Calculated properties

Within r2SCAN+rVV10, AuCu3-type LuPd$_{3}$(100) is found to have a surface energy of 2.05 J/m².
La2MgNi9 (R3m) was studied in DFT (r2SCAN), where its electrons per atom (filled shells, La 5d) equals 2.8, its band centre from the Fermi level (filled shells, La 5d) equals -2.87 eV, its electrons per atom (filled shells, La 4f) equals 0.3, its band centre from the Fermi level (filled shells, La 4f) equals -1.83 eV, its electrons per atom (filled shells, Ni 3d) equals 8.9 and its band centre from the Fermi level (filled shells, Ni 3d) equals -1.84 eV.
Fm-3m YP(100) on R-3m KLaTe2(11-20), fit 2 was studied in r2SCAN+rVV10 with HSE06 band edges (remark: this method failed a lab check: a barrier's change between two metals on one substrate), where its electron barrier equals 1.02 eV and its hole barrier equals 0.941 eV.
Within DFT (r2SCAN), SrLa$_{2}$Ta$_{2}$N$_{6}$(001) (I4/mmm) (N-terminated, with La beneath, from the bulk band edges) is found to have a surface electron affinity of 2.70 eV.
Within r2SCAN+U and HSE06, Mn$_{2}$O(BO$_{3}$) (P2$_{1}$/c) is found to have a static dielectric constant of 10.8.
Within DFT-PBEsol, Sc$_{6}$YBiO$_{12}$ (R-3) is found to have a hole mass (harmonic mean over directions) of 1.874 m_e, a shear modulus (Hill average) of 63.62 GPa, a Young's modulus (Hill average) of 167.9 GPa, an elastic constant C11 of 237.6 GPa and an elastic constant C12 of 101.5 GPa.
Within DFT (r2SCAN), BiCoTeO6 (P-31c) is found to have a density of 7.32 g/cm³, an energy above competing phases of -52 meV/atom and a cohesive energy of 4.19 eV/atom.
Li4RhH6 (R-3c) was studied in DFT (r2SCAN), where its states at the Fermi level equals 0.19 per eV per atom.
Sn$_{5}$PbAs$_{6}$ (Cm) was studied in r2SCAN+D3(BJ), where its density equals 6.168 g/cm³, its mean distance to the nearest neighbour equals 2.655 Å, its lattice constant a equals 16.55 Å, its lattice constant b equals 4.087 Å, its lattice constant c equals 10.05 Å and its β of the conventional cell equals 97.92 °.
Ir2PtNi (I-4m2) (+1.5% biaxial strain in the (001) plane) was studied in DFT-PBEsol, where its lowest optical phonon at the zone centre (negative if imaginary) equals 140.4 cm⁻¹.
Within r2SCAN+rVV10, RbMnPuS$_{3}$ (Cmcm) is found to have a hole mass (along a) of 0.42 m_e, a hole mass (along c) of 4.3 m_e and a hole mass (along b) of 25 m_e.
Within r2SCAN+D3(BJ), CH$_{7}$Ga$_{3}$O (P-1) is found to have a static dielectric constant of 4.5.
Ba$_{2}$MgIn$_{2}$Bi$_{4}$ (C2/m) was studied in r2SCAN+rVV10, where its states at Fermi level with spin-orbit coupling equals 0.27 per eV per atom.
BaCrPdAs$_{2}$ (I-4m2) was studied in DFT (r2SCAN), where its states at the Fermi level per eV per atom of its element (Ba 5d) equals 0.25, its states at the Fermi level per eV per atom of its element (Cr 3d) equals 1.06, its states at the Fermi level per eV per atom of its element (Pd 4d) equals 0.58, its states at the Fermi level per eV per atom of its element (As 4s) equals 0.011 and its states at the Fermi level per eV per atom of its element (As 4p) equals 0.46.
Ti2NbSi2 (P4/mbm) (+3% uniaxial strain along [110], other dimensions held) was studied in r2SCAN+SOC, where its computed band gap equals 0.00 eV.
Within r2SCAN+rVV10 shifted to the HSE06 gap, molybdenum sulfide selenide (P-3m1) is found to have a computed onset above band gap of 0.70 eV, an onset of direct absorption at 10 per μm of 2.09 eV and an efficiency of an ideal solar cell 0.5 μm thick by direct absorption of 13.4 %.
Within HSEsol, Ag$_{16}$In$_{8}$Al$_{8}$OSe$_{31}$ (P1) is found to have a computed band gap with spin-orbit coupling of 1.41 eV, a density of 5.48 g/cm³ and an energy above competing phases of 39 meV/atom.
Sr$_{2}$MgNpS$_{5}$ (Cmc2$_{1}$) was studied in DFT (r2SCAN), where its sizes of spin moments (with spin-orbit coupling, Np) equals 2.76 μB.
Within DFT (r2SCAN), calcium hexafluorosilicate (R-3) is found to have a distance to the next valence band of 0.00 eV.
a-Si-Mg-O (cation ratio Si:Mg = 61:39) was studied in r2SCAN+rVV10 (remark: a learned potential made the glass), where its density equals 2.62 g/cm³.
The (011) surface of CsCuBr3 (C2221) (ending in Br over Cu (out of CuBr), half a plane of Br, Br (out of CuBr) and Br) was studied in r2SCAN+rVV10, where its moment within spheres of topmost atoms (Cu) equals 0.30 μB.
Within DFT (r2SCAN), KAsF6 (R-3) is found to have a computed least direct gap of 6.55 eV.
Within DFT-PBEsol, La$_{2}$CoCrO$_{6}$ (R-3) is found to have a magnetic moment of 0.30 μB per atom.
Tl₂VHCl₆ (P2₁/c) was studied in r2SCAN+U+rVV10, where its mean Bader charge (Tl) equals 0.78 e, its mean Bader charge (V) equals 1.77 e, its mean Bader charge (H) equals 0.41 e and its mean Bader charge (Cl) equals -0.62 e.
The (010) surface of SnGe4Si (Cm) (6.1 Å film, hydrogen-capped) was studied in GAM, where its surface electron affinity equals 3.15 eV.
Within r2SCAN+rVV10, F-43m BAs(110) on a Fm-3m CsH(100) substrate is found to have a work of separation of 0.210 J/m², a shortest distance across of 3.73 Å and an interface dipole of 1.20 eV.
Within DFT (r2SCAN), MoPtSi (Pnma) is found to have a shear modulus of 97.5 GPa, a Young's modulus of 259 GPa, a Poisson ratio of 0.33, a density of 12.2 g/cm³, a hydrostatic bulk modulus of 247 GPa and a universal anisotropy index of 0.34.
BeCN$_{2}$ (I-4m2) was studied in DFT (r2SCAN) (remark: signs depend on the cell's orientation), where its ions' part of the Pockels coefficient (r13) equals -0.13 pm/V and its ions' part of the Pockels coefficient (r51) equals -0.62 pm/V.
Within hybrid DFT (HSE06), Sr2PtCo3 (R-3m) is found to have a lowest optical phonon at the zone centre (negative if imaginary) of 59.19 cm⁻¹.
Within DFT (r2SCAN), Y2AgO2 (I4/mmm) is found to have a reflectance (450 nm) of 28 %, a reflectance (550 nm) of 21 %, a reflectance (633 nm) of 33 % and a reflectance (650 nm) of 39 %.
Within r2SCAN shifted to the HSE06 gap, NaCuUS$_{3}$ (Cmcm) is found to have a computed onset above band gap of 0.22 eV, an onset of direct absorption at 10 per μm of 2.55 eV, a direct absorption at 589 nm of 0.00 per μm and an efficiency of an ideal solar cell 0.5 μm thick by direct absorption of 12.8 %.
TaRuPt$_{4}$ (F-43m) was studied in HISS, where its density of states within about 0.2 eV of the Fermi level equals 0.391 states/eV per atom, its spin polarisation near the Fermi level equals -33.61 % and its largest spin moment on one atom equals 2.263 μB.